First-principles data

| Compound | Space group | Functional | Result |
|---|---|---|---|
| Ti3CuAl2N | Fd-3m | r2SCAN | free-carrier plasma frequency 1.60 eV; RMS Fermi velocity 1.34 ×10⁵ m/s; ρλ 29.3 ×10⁻¹⁶ Ω m² |
| rhombohedral Y8Si3Te3S | R-3m | r²SCAN+rVV10 | free-carrier plasma frequency 2.35 eV; RMS Fermi velocity 3.89 ×10⁵ m/s; ρλ 38.0 ×10⁻¹⁶ Ω m²; ω_p,min 2.00 eV; maximum plasma frequency 2.50 eV; resistivity–mean free path product along the best axis 34.0 ×10⁻¹⁶ Ω m² |
| monoclinic Y2Ru2Ge | C2/c | r2SCAN | free-carrier plasma frequency 1.70 eV; RMS Fermi velocity 3.46 ×10⁵ m/s; ρλ 63.1 ×10⁻¹⁶ Ω m²; ω_p,min 1.38 eV; maximum plasma frequency 1.98 eV; resistivity–mean free path product along the best axis 49.3 ×10⁻¹⁶ Ω m² |
| BaAgAu3 | Cmcm | r2SCAN | free-carrier plasma frequency 3.26 eV; RMS Fermi velocity 8.06 ×10⁵ m/s; ρλ 39.2 ×10⁻¹⁶ Ω m²; ω_p,min 1.88 eV; maximum plasma frequency 3.82 eV; resistivity–mean free path product along the best axis 29.2 ×10⁻¹⁶ Ω m² |
| orthorhombic HfZr2IrCu2Al3 | Amm2 | r2SCAN | free-carrier plasma frequency 2.97 eV; RMS Fermi velocity 2.82 ×10⁵ m/s; ρλ 17.3 ×10⁻¹⁶ Ω m²; ω_p,min 2.52 eV; maximum plasma frequency 3.62 eV; resistivity–mean free path product along the best axis 12.9 ×10⁻¹⁶ Ω m² |
| trigonal Ag3GaAl6 | P-3m1 | r2SCAN | free-carrier plasma frequency 7.63 eV; RMS Fermi velocity 10.9 ×10⁵ m/s; ρλ 9.90 ×10⁻¹⁶ Ω m²; ω_p,min 6.35 eV; maximum plasma frequency 8.20 eV; resistivity–mean free path product along the best axis 8.77 ×10⁻¹⁶ Ω m² |
| trigonal Cs3LiPu2Br9 | P-3m1 | r²SCAN+U | free-carrier plasma frequency 0.28 eV; RMS Fermi velocity 0.52 ×10⁵ m/s; ρλ 354 ×10⁻¹⁶ Ω m²; ω_p,min 0.12 eV; maximum plasma frequency 0.33 eV; resistivity–mean free path product along the best axis 256 ×10⁻¹⁶ Ω m² |
| cubic TaNb6Bi | Pm-3 | r2SCAN | free-carrier plasma frequency 2.37 eV; RMS Fermi velocity 2.94 ×10⁵ m/s; ρλ 27.7 ×10⁻¹⁶ Ω m² |
| tetragonal SrPtGa3 | I4mm | r2SCAN | free-carrier plasma frequency 5.66 eV; RMS Fermi velocity 7.85 ×10⁵ m/s; ρλ 12.7 ×10⁻¹⁶ Ω m²; ω_p,min 5.05 eV; maximum plasma frequency 5.94 eV; resistivity–mean free path product along the best axis 11.2 ×10⁻¹⁶ Ω m² |
| orthorhombic Mo2NiPt | Pmmn | r2SCAN | free-carrier plasma frequency 4.83 eV; RMS Fermi velocity 3.97 ×10⁵ m/s; ρλ 9.29 ×10⁻¹⁶ Ω m²; ω_p,min 3.35 eV; maximum plasma frequency 6.13 eV; resistivity–mean free path product along the best axis 6.68 ×10⁻¹⁶ Ω m² |
| rhombohedral HfZrCTe | R3m | r2SCAN | free-carrier plasma frequency 2.57 eV; RMS Fermi velocity 5.18 ×10⁵ m/s; ρλ 39.8 ×10⁻¹⁶ Ω m²; ω_p,min 2.12 eV; maximum plasma frequency 2.77 eV; resistivity–mean free path product along the best axis 34.5 ×10⁻¹⁶ Ω m² |
| tetragonal Sc2TiRu3 | P4/mmm | r2SCAN | free-carrier plasma frequency 6.12 eV; RMS Fermi velocity 6.19 ×10⁵ m/s; ρλ 8.88 ×10⁻¹⁶ Ω m²; ω_p,min 5.73 eV; maximum plasma frequency 6.31 eV; resistivity–mean free path product along the best axis 8.47 ×10⁻¹⁶ Ω m² |
| tetragonal Sc2MgSiC | P4/mmm | r2SCAN | free-carrier plasma frequency 2.02 eV; RMS Fermi velocity 5.50 ×10⁵ m/s; ρλ 67.2 ×10⁻¹⁶ Ω m²; ω_p,min 1.88 eV; maximum plasma frequency 2.29 eV; resistivity–mean free path product along the best axis 53.3 ×10⁻¹⁶ Ω m² |
| Ni2WSe4 | I-42m | r²SCAN+rVV10 | free-carrier plasma frequency 1.53 eV; RMS Fermi velocity 1.76 ×10⁵ m/s; ρλ 41.0 ×10⁻¹⁶ Ω m²; ω_p,min 0.20 eV; maximum plasma frequency 1.87 eV; resistivity–mean free path product along the best axis 27.5 ×10⁻¹⁶ Ω m² |
| orthorhombic Ag3TcCl8 | C222 | r²SCAN+rVV10 | free-carrier plasma frequency 1.50 eV; RMS Fermi velocity 1.97 ×10⁵ m/s; ρλ 59.2 ×10⁻¹⁶ Ω m²; ω_p,min 0.21 eV; maximum plasma frequency 1.87 eV; resistivity–mean free path product along the best axis 38.6 ×10⁻¹⁶ Ω m² |
| hexagonal SnTa3S6 | P63/mcm | r2SCAN | free-carrier plasma frequency 2.36 eV; RMS Fermi velocity 4.23 ×10⁵ m/s; ρλ 37.8 ×10⁻¹⁶ Ω m²; ω_p,min 0.57 eV; maximum plasma frequency 2.86 eV; resistivity–mean free path product along the best axis 25.8 ×10⁻¹⁶ Ω m² |